formula; space group; functional; Co 3d partial density of states at the Fermi level per eV per Co atom; Rh 4d partial density of states at the Fermi level per eV per Rh atom
CoRh3; P6_3/mmc; r2SCAN; 0.82; 0.68